Calculated properties

r²SCAN gives Sc2FeAgC (No. 123) (remark: metallic, and in good metals electrons carry most of the heat) a bulk over shear modulus of 1.74, a longitudinal sound speed of 6.10 km/s, a transverse sound speed of 3.48 km/s, a mean sound speed of 3.86 km/s, a Debye temperature of 459 K and a minimum lattice thermal conductivity of 1.2 W/(m K).
HSE03 predicts that LaKF4 (P4/mmm) has a median energy of the optical transitions of 15.26 eV.
r²SCAN+rVV10 predicts that Bi2HgO4 (No. 14) has an energy of formation of -1.05 eV per atom.
r²SCAN+U and HSE06 predicts that spinel Li2NiGe3O8 has an electronic permittivity of 3.33, an ionic permittivity of 5.09, a refractive index of 1.82, a birefringence of 0.000, a reflectance below the gap of 0.085 and an electronic polarisability of 14.3 Å³ per formula unit.
r²SCAN gives ScCoPtIn (No. 216) a mean Bader charge (Sc) of 1.60 e, a mean Bader charge (Co) of -0.27 e, a mean Bader charge (Pt) of -1.68 e and a mean Bader charge (In) of 0.35 e.
r²SCAN+rVV10 predicts that Cs3Bi7Se12 (No. 8) has an energy of formation of -0.72 eV per atom.
r²SCAN predicts that Ti3Cu2Ga (No. 123) has a volume of 14.7 Å³ per atom.
r²SCAN gives SrPd2GeSi (No. 129) a shear modulus of 36.1 GPa, a Young's modulus of 96.8 GPa, a Poisson ratio of 0.34, a density of 6.97 g/cm³, a hydrostatic bulk modulus of 100 GPa and a universal anisotropy index of 0.64.
r²SCAN predicts that Sc10In3Te3 (No. 189) has a net moment of 0.00 μB per atom.
r²SCAN predicts that NaBaCoH6 (No. 216) (remark: not an altermagnet) has a spin polarisation of a current along its best direction of 0.00 %, a largest altermagnetic splitting of 0.00 eV and a mean altermagnetic splitting of 0.000 eV.
r²SCAN predicts that iron monoaluminide (No. 74) has a reflectance (450 nm) of 45 %, a reflectance (550 nm) of 46 %, a reflectance (633 nm) of 47 % and a reflectance (650 nm) of 49 %.
r²SCAN gives InGa2Sn (No. 59) a states at the Fermi level per eV per atom of its element (In 5s) of 0.090, a states at the Fermi level per eV per atom of its element (In 5p) of 0.31, a states at the Fermi level per eV per atom of its element (Ga 4s) of 0.073, a states at the Fermi level per eV per atom of its element (Ga 4p) of 0.34, a states at the Fermi level per eV per atom of its element (Sn 5s) of 0.070 and a states at the Fermi level per eV per atom of its element (Sn 5p) of 0.42.
r²SCAN+rVV10 gives amorphous Ge30Sb8Se35Te27 (remark: a learned potential made the glass; this method failed its lab check; its conductivities tend to be low) a Allen-Feldman thermal conductivity (600 K) of 0.139 W/(m K).
r²SCAN gives BaAgIn5 (No. 123) an absorption of a small sphere in water (400 to 700 nm) of 16 μm²/μm³ and an absorption of a small sphere in water (700 to 1350 nm) of 2.8 μm²/μm³.
vdW-DF2 predicts that silicon tetrabromide (No. 121) has a lowest optical phonon at the zone centre (negative if imaginary) of 37.19 cm⁻¹.
r²SCAN predicts that La2Pd5Pt5 (No. 47) (remark: metallic, and in good metals electrons carry most of the heat) has a bulk over shear modulus of 2.67, a longitudinal sound speed of 4.35 km/s, a transverse sound speed of 2.17 km/s, a mean sound speed of 2.44 km/s, a Debye temperature of 275 K and a minimum lattice thermal conductivity of 0.69 W/(m K).